With r²SCAN+rVV10 and HSE06, we obtain for YbOCl (R-3m) a highest polar longitudinal frequency of 534 cm-1.

With r²SCAN+U and HSE06, we obtain for VB2O4 (C2/c) a highest polar longitudinal frequency of 1220 cm-1.

Calculations on AgDyTe2 (P-421m) with r²SCAN and r²SCAN+rVV10 yield a highest polar longitudinal frequency of 171 cm-1.

Calculations on RhCa2SbO6 (P21/c) with r2SCAN yield a highest polar longitudinal frequency of 701 cm-1.

Calculations on alpha-NaAsF6 with r2SCAN yield a highest polar longitudinal frequency of 745 cm-1.

Calculations on Bi2BaF8 (C2/m) with r2SCAN yield a highest polar longitudinal frequency of 431 cm-1.

With r2SCAN, we obtain for GaI3O9 (P63) a highest polar longitudinal frequency of 843 cm-1.

With r2SCAN, we obtain for ScP5 (P21/m) a highest polar longitudinal frequency of 488 cm-1.

With r²SCAN+U and HSE06, we obtain for NaFe2HP2O8 (P-1) a highest polar longitudinal frequency of 3035 cm-1.

With r2SCAN, we obtain for CaBa2B6O12 (R-3c) a highest polar longitudinal frequency of 1521 cm-1.

With r2SCAN, we obtain for SnZnF6 (R-3) a highest polar longitudinal frequency of 637 cm-1.

With r²SCAN and r²SCAN+rVV10, we obtain for Zn2CdSe3 (Cc) a highest polar longitudinal frequency of 243 cm-1.

With r²SCAN and r²SCAN+rVV10, we obtain for GaCdSbS (R3m) a highest polar longitudinal frequency of 344 cm-1.

Calculations on Gd2Ge2O7 (C2/m) with r²SCAN and HSE06 yield a highest polar longitudinal frequency of 989 cm-1.

Calculations on Ca3NF3 (Pm-3m) with r2SCAN yield a highest polar longitudinal frequency of 548 cm-1.

With r²SCAN and r²SCAN+rVV10, we obtain for Bi3Ca5F (I4/mcm) a highest polar longitudinal frequency of 314 cm-1.